{"compound": "Na2Tl", "space_group": "P6/mmm", "method": "DFT (PBE)", "cell volume V (3 atoms) [Å³]": 88.67}
{"compound": "Zn4CdTeSe4", "space_group": "Imm2", "method": "DFT (r2SCAN)", "cell volume V [Å³]": 498.2, "number of atoms in the cell": 20}
{"compound": "SrGeF6", "space_group": "Fm-3m", "method": "DFT (r2SCAN)", "cell volume V (32 atoms) [Å³]": 596.9}
{"compound": "Sn4PbSe5", "space_group": "I4/mmm", "method": "DFT (PBE)", "cell volume V (20 atoms) [Å³]": 569.6}